Simulation summary

Mo₆PtAg (Pm3̄)
functional: GGA-PBEsol
unit cell volume: 122.7 Å³
number of atoms in the cell: 8
volume per atom: 15.34 Å³

ScIr2In (Fm-3m)
functional: r²SCAN
unit cell volume: 265.5 Å³
number of atoms in the cell: 16

PbTaF₇ (P2₁/m)
functional: HSE
unit cell volume: 251.5 Å³
number of atoms in the cell: 18
volume per atom: 13.97 Å³

PdFe2Te4 (C2/m)
functional: PET-OMat-S (machine-learned potential)
unit cell volume (Z = 2): 307.4 Å³

VPd₆Tl (P4/mmm)
functional: r²SCAN
unit cell volume: 124.3 Å³
number of atoms in the cell: 8

AgGaNBr (R3m)
functional: PBE+D3
unit cell volume (hexagonal axes): 212.1 Å³
number of formula units Z: 3
volume per atom: 17.67 Å³

Pd5Cd (P2/m)
functional: HSE
unit cell volume: 93.44 Å³
number of atoms in the cell: 6

cubic Pt₃Al
functional: PET-MAD-S 1.6 (machine-learned potential)
unit cell volume: 59.20 Å³
number of formula units Z: 1

Ag₂Ni₂TeO₆ (C2/m)
functional: GGA-PBEsol
unit cell volume (Z = 2): 270.4 Å³
volume per atom: 12.29 Å³

TaTiRu₄Rh₂ (P4/mmm)
functional: BEEF-vdW
unit cell volume (Z = 1): 117.2 Å³
volume per atom: 14.64 Å³

FrSrSb (P63/mmc)
functional: r2SCAN+rVV10
unit cell volume: 239.0 Å³
number of atoms in the cell: 6

Ca₃AsBi (Pm3̄m)
functional: PET-OMAD-S (machine-learned potential)
unit cell volume (Z = 1): 162.7 Å³
volume per atom: 32.53 Å³